First-principles data

formula & space group & case & functional & static relative permittivity \\
\hline
Mg$_{2}$CdZnTe$_{4}$ & Pmm2 & strained +2.25% in shear between [010] and [100] & DFT-PBEsol & 9.7 \\
SrPS$_{4}$ & P$\bar{1}$ & - & r²SCAN and r²SCAN+rVV10 & 8.0 \\
Mg3N2 & P63/mmc & - & r²SCAN+D3(BJ) & 12.8 \\
FeTi$_{4}$Ge$_{2}$TaO$_{16}$ & C2/m & - & r²SCAN+U, with PBEsol+U's ε∞ & 56.5 \\